Simulation summary

| Formula | Symmetry | Functional | Absorption cross section per unit volume of a small sphere in water from 400 to 700 nm [μm²/μm³] | Absorption cross section per unit volume of a small sphere in water from 700 to 1350 nm [μm²/μm³] |
|---|---|---|---|---|
| CaNi2RhGa4 | R-3m | DFT-r2SCAN | 22 | 5.3 |
| orthorhombic YMgO | Cmce | DFT-r2SCAN | 50 | 2.0 |
| trigonal WCrAl | P3m1 | DFT-r2SCAN | 9.1 | 2.3 |
| tetragonal HfNb₂Re₃ | P4/mmm | DFT-r2SCAN | 9.2 | 4.6 |
| tetragonal Mn₃Fe | I4/mmm | DFT-r2SCAN | 12 | 3.7 |
| triclinic ordered Ga₀.₇Al₀.₃ | P1̄ | DFT-r2SCAN | 3.4 | 1.1 |
| Hf2SbSe2 | R-3m | r2SCAN+rVV10 | 13 | 8.8 |
| tetragonal YPt₂Zn₄ | P4₂/mnm | DFT-r2SCAN | 19 | 4.8 |
| tetragonal Ca₂Ir₃PtGe₄ | P4̄m2 | DFT-r2SCAN | 23 | 4.5 |
| Ru2NbAl | P4/mmm | DFT-r2SCAN | 6.0 | 2.6 |
| Y2AlB2 | Cmmm | DFT-r2SCAN | 12 | 7.3 |
| MgZr2Cu | P4mm | DFT-r2SCAN | 16 | 4.0 |
| Sc2Pt3Si2 | Pbam | DFT-r2SCAN | 11 | 2.8 |
| tetragonal La₂AuGaAl₆ | P4mm | DFT-r2SCAN | 12 | 4.1 |
| orthorhombic Nb₂IrB₂ | Immm | DFT-r2SCAN | 13 | 4.2 |
| tetragonal Mg₂PdIn | P4/mmm | DFT-r2SCAN | 14 | 2.3 |
| orthorhombic TaNb₁₂Ir₃ | Pmmm | DFT-r2SCAN | 9.6 | 2.9 |
| hexagonal Hf₄GaSnC₂ | P6̄m2 | DFT-r2SCAN | 15 | 5.3 |
| tetragonal Pt₆ZnIn | P4/mmm | DFT-r2SCAN | 13 | 4.7 |
| tetragonal TiNi₉Ge₂ | P4/mmm | DFT-r2SCAN | 13 | 2.4 |
| rhombohedral Ta₃C₂ | R3̄c | DFT-r2SCAN | 13 | 4.3 |
| tetragonal Ca₃LaZn₄ | P4/mmm | DFT-r2SCAN | 29 | 6.0 |
| tetragonal Cu₆TiVSe₈ | P4̄m2 | DFT-r2SCAN | 8.8 | 2.1 |
| monoclinic Ca₂PtGaO₆ | P2₁/c | DFT-r2SCAN | 3.8 | 3.9 |
| orthorhombic La₂Ni₂Rh | Immm | DFT-r2SCAN | 12 | 4.6 |
| orthorhombic Pt₂Zn | Pnma | DFT-r2SCAN | 14 | 3.0 |
| monoclinic ScAgAu₃ | Cm | DFT-r2SCAN | 16 | 3.6 |
| rhombohedral Sc₈CSe₄S₃ | R3̄m | DFT-r2SCAN | 23 | 12 |
| tetragonal Ag₄Au₄Ge | I4/mmm | DFT-r2SCAN | 24 | 2.6 |
| tetragonal Au₁₂Zn₃In | P4/mmm | DFT-r2SCAN | 24 | 1.8 |
| tetragonal ordered Ga₀.₅Al₀.₅Bi | I4̄2d | r2SCAN+rVV10 | 9.6 | 2.8 |
| BaSrCa2Ni | P4/mmm | DFT-r2SCAN | 38 | 8.5 |